DFT results

r2SCAN with spin–orbit coupling predicts that LiPbAcS₃ (P2₁/m) has a spin-splitting energy ΔE (VB) of 0.00 meV, a valence-band spin-splitting coefficient α of 0.00 eV Å, a conduction-band spin splitting of 0.00 meV and a conduction-band spin-splitting constant α of 0.00 eV Å.
r2SCAN with spin–orbit coupling predicts that C₃H₆N₈ (P1̄) has a spin-splitting energy ΔE (VB) of 0.00 meV, a valence-band spin-splitting coefficient α of 0.00 eV Å, a conduction-band spin splitting of 0.00 meV and a conduction-band spin-splitting constant α of 0.00 eV Å.
r2SCAN with spin–orbit coupling predicts that RbK₃Cu₂As₂ (Pm) has a spin-splitting energy ΔE (VB) of 0.00 meV, a conduction-band spin splitting of 0.00 meV and a conduction-band spin-splitting constant α of 0.07 eV Å.
r2SCAN with spin–orbit coupling gives C₄H₃CuI₂N₂ (P2₁/c) a spin-splitting energy ΔE (VB) of 0.00 meV, a valence-band spin-splitting coefficient α of 0.00 eV Å, a conduction-band spin splitting of 0.00 meV and a conduction-band spin-splitting constant α of 0.00 eV Å.
r2SCAN with spin–orbit coupling gives AsS (C2/m) a spin-splitting energy ΔE (VB) of 0.00 meV, a valence-band spin-splitting coefficient α of 0.00 eV Å, a conduction-band spin splitting of 0.00 meV and a conduction-band spin-splitting constant α of 0.00 eV Å.